Computed values

crystal & symmetry & case & method & remark & result & experiment \\
\hline
Zr2Pd2GaSb & I-42d & at 600 K & r2SCAN & - & intragrain lattice thermal conductivity along a for a grain size of 100 nm 4.0 W/(m K); κ_L along b in a single 100 nm grain 4.0 W/(m K); c-axis κ_ph within one 100 nm crystallite 3.8 W/(m K) & - \\
Ag4Al & I4/m & - & r2SCAN & - & formation energy per atom -0.03 eV/atom & - \\
Ba3Mn2O6 & I4/mmm & - & r2SCAN+U & - & C11 157 GPa; C12 91.7 GPa; C13 68.2 GPa; C33 167 GPa; C44 48.3 GPa; C66 92.1 GPa & - \\
Ca2Al2O5 & Ima2 & - & DD-RSH-CAM & - & computed E_gap 7.07 eV & - \\
MnTiF6 & Fm-3m & (110) face, outermost layer 2 F, subsurface MnTiF2, from the bulk band edges & HSE06 & - & E_vac − E_CBM 4.45 eV & - \\
NiAl3 & Pnma & Cd_Al (3-fold site), 1 in 24 & HSE06 & - & electronic DOS in a window of about ±0.4 eV centered on the Fermi energy 0.246 states/eV per atom & - \\
HgBeTe2 & Pmc21 & - & r2SCAN+rVV10 & - & C44 20.1 GPa; C55 19.5 GPa; C66 20.5 GPa & - \\
VPS3 & C2/m & - & r2SCAN+rVV10 & - & B_0 37 GPa & - \\
Ti2RhAl8 & P4/mmm & - & PBEsol & - & V/N 15.7 A^3/atom & - \\
Ta2WMn & Fm-3m & (110) face, 6.6 Å film & PET-OMat-S (machine-learned potential) & - & specific surface energy 2.73 J/m^2 & - \\
HoAuAl & Pnma & - & r2SCAN & - & Ho-5d N(E_F) per eV per Ho atom 0.76; Au-5d N(E_F) per eV per Au atom 0.081; Al-3p N(E_F) per eV per Al atom 0.41 & - \\
Rb3RuH7 & Fmm2 & - & HSE06 & - & computed minimum direct band gap 4.01 eV; computed band gap including spin-orbit coupling 3.95 eV & - \\
Bi2MgTe4 & R-3m & electrons in the conduction band & HSE06+SOC & - & 300 K Seebeck coefficient when doped to 1e+18 carriers per cubic centimeter -324 uV/K; 300 K Seebeck coefficient when doped to 1e+19 carriers per cubic centimeter -153 uV/K; 300 K Seebeck coefficient when doped to 1e+20 carriers per cubic centimeter -44 uV/K & - \\
ZrNb2Mn & P4/mmm & - & r2SCAN & - & unit cell dimension a 3.085 Å; c 7.293 Å; ρ 7.944 g/cc; ⟨d_NN⟩ 2.748 Å; average distance between Nb and its 13 nearest neighbours 2.935 Å & - \\
ScNbRh2 & P4/mmm & - & r2SCAN & - & hyperbolic window width 0.00 eV; mean imaginary part of the interband dielectric function from 800 to 2500 nm 34 & - \\
Co5Ni & P-62m & - & r2SCAN & - & mean energy for a set of vacant lattice sites 1.83 eV & - \\
Mn3CoAl4 & P4/mmm & neutral v_Mn, site 2g at 0 0 0.26, Mn-rich & r2SCAN & - & unrelaxed E_form 1.46 eV & - \\
Fr2NaScCl6 & Fm-3m & - & HSE06 & - & computed E_gap 5.56 eV & - \\
KAlGeO4 & I-4 & on the lattice of KAlSiO4 & SevenNet-0+D3(BJ) (machine-learned potential) & - & lowest zone-center optical phonon frequency (negative if imaginary) 103.0 cm-1 & - \\
chalcopyrite CuAlS2 & - & Cu 2p photoelectron line, reference: copper, in space group 225 & r2SCAN & - & binding energy relative to the valence band maximum 932.27 eV; BE shift -0.43 eV; initial-state BE shift -1.68 eV; BE shift due to core-hole screening 1.24 eV & - \\
Ag2Au5Zn2In & P4/mbm & - & r2SCAN & - & mean imaginary part of the interband dielectric function from 800 to 2500 nm 46 & - \\
K3NaAg4(NO3)4F4 & P1 & - & r2SCAN & - & V/N 14.4 A^3/atom & - \\
TlErS2 (0001) (R-3m) covered by In4Sn3O12 (001) (P-1) & - & - & r2SCAN+rVV10 with HSE06 band edges & 4f levels left out & valence band offset ΔE_v (positive if lower in TlErS2) -3.06 eV; conduction band offset ΔE_c (positive if lower in TlErS2) -2.09 eV & - \\
Y4CoAl & F-43m & - & r2SCAN & - & Curie temperature 5.8 K; mean-field ordering temperature 11 K; Weiss constant θ 11 K; energy span of the magnon dispersion 20 meV & - \\
InS & P63/mmc & - & r2SCAN+rVV10 & - & ρ 4.61 g/cc; ΔE vs. competing phases 13 meV/atom; cohesive energy per atom 3.55 eV/atom & InS (Pnnm): density 5.18 g/cm³ \\
YPdAl2 & Cmcm & - & HSE06 & - & electronic DOS in a window of about ±0.2 eV centered on the Fermi energy 0.363 states/eV per atom & - \\
Ag2CuNTe4 & I-42m & - & MACE-MPA-0 (machine-learned potential) & - & energy relative to the ordered I-4 structure 5.874 meV/atom & - \\
Sc2S3 & Fddd & at 300 K & r2SCAN & - & cubic-to-harmonic force ratio in percent at classical thermal displacements 17; 4ph percentage of the scattering rate of heat-carrying modes 4; percentage contribution of tunneling to thermal conductivity 7 & - \\
BaGa(BO3)F2 & P63/m & O_F & r2SCAN with HSE06 band edges & - & free-to-bound emission linewidth at 300 K (electron capture in charge state 0) 0.77 eV & - \\
InSb/In0.6875Al0.3125Sb on InSb(001) & - & - & HSE06+SOC & - & conduction band offset ΔE_c (positive if lower in InSb) 0.316 eV; valence band offset ΔE_v (positive if lower in In0.6875Al0.3125Sb) 0.055 eV; computed bandgap of InSb 0.077 eV; computed bandgap of In0.6875Al0.3125Sb 0.448 eV & - \\
CoIr5 & P-62m & - & r2SCAN & - & C11 580 GPa; C12 212 GPa; C13 223 GPa; C33 576 GPa; C44 125 GPa & - \\
ReBrCl3 & C2/m & - & r2SCAN+rVV10 & - & energy offset ΔE to the next same-spin valence band 0.00 eV & - \\